ordered WS0.25Te1.75 [#156], substitutional As on the Te site (As_Te) (site 1 of 7), 1 in 28; rVV10 (remark: doubtful); total spin moment per cell 0.333 μ_B; max. atomic spin moment m_s 0.050 μ_B
NiCu2Se4 [#2]; DFT (r2SCAN); ⟨μ_spin(Ni)⟩ including induced moments 0.57 μ_B
Sc2BiN [P4/nmm]; DFT (r2SCAN); EFG V_zz (Bi) 9.92 ×10²¹ V/m²; η of the EFG at Bi 0.00; absolute value of eQV_zz/h at the bismuth nucleus 101 MHz; frequency of the uppermost Bi NQR line 16.9 MHz; EFG V_zz (N) -1.17 ×10²¹ V/m²; η of the EFG at N 0.00
MgCuAs2O7 [#14]; r2SCAN shifted to the HSE06 gap; refractive index at 589 nm at 46° to the c axis 1.69; n (λ = 589 nm, E at 23° to a) 1.80; n_b(589 nm) 1.80
HfTaMn2 [P4/mmm], (101) surface, ending in half a plane of Ta over Mn; DFT (r2SCAN); vertical relaxation of surface tantalum (negative towards the centre of the slab) -0.21 Å
ZnCu3La2 [#69]; DFT (r2SCAN); orbital-resolved DOS at E_F for La 5d (eV⁻¹ per La atom) 1.01; orbital-resolved DOS at E_F for La 4f (eV⁻¹ per La atom) 0.13; orbital-resolved DOS at E_F for Cu 3d (eV⁻¹ per Cu atom) 0.062; orbital-resolved DOS at E_F for Zn 3d (eV⁻¹ per Zn atom) 0.008
CoS2O8 [#1]; r2SCAN+U; compression modulus 32 GPa
Al3Zr4Sc2N3 [#15]; DFT (r2SCAN); number of electrons in occupied 2p states per N atom 4.1; band center ε_2p − E_F of occupied N states -4.90 eV
HgNdCsSe3 [#63]; r2SCAN+rVV10; average on-site force constant of Cs 26 N/m; average on-site force constant of Nd 100 N/m; average on-site force constant of Hg 79 N/m; average on-site force constant of Se 87 N/m
ScS2H [#36]; r2SCAN+rVV10; energy above the ground-state hull 29 meV per atom; E_coh 4.60 eV per atom; mass density 2.31 g/cc
CaLaO4 [#8]; DFT (r2SCAN); bulk/shear modulus ratio 2.48; compressional wave velocity 4.88 km/s; transverse sound velocity 2.50 km/s; average sound velocity 2.80 km/s; Debye temperature 335 K; theoretical minimum κ_L 0.89 W/(m·K)
Cu4Ti3 [#139], +2.4% biaxial strain in the (001) plane, other dimensions held; DFT (LDA); net magnetic moment μ 0.04 Bohr magnetons per atom
KAgZrSe3 [P21/m]; r2SCAN+rVV10 shifted to the HSE06 gap; theoretical absorption onset relative to the band gap 0.49 eV; direct absorption edge (α = 10 μm⁻¹) 2.53 eV; direct contribution to the absorption coefficient at 589 nm 5.7 per μm; theoretical maximum power conversion efficiency of a 0.5 μm thick solar cell from direct absorption 19.5 %
PuAc2Na3Se6 [#12]; r2SCAN+rVV10; number of electrons in occupied 4p states per Se atom 4.7; barycentre of the filled part of the Se 4p band referenced to the valence band edge E_v -2.15 eV
Cd2Pb3Se5 [#166], +2% uniaxial strain along [11-20]; DFT (PBEsol); strain energy per atom 1.779 meV per atom; uniaxial stress (+ tensile, − compressive) 1.148 GPa
NiCoCr2 [#47]; DFT (r2SCAN); lightness (L*) 82; a* (CIELAB colour) -1; colour coordinate b* -4; CIELAB chroma 4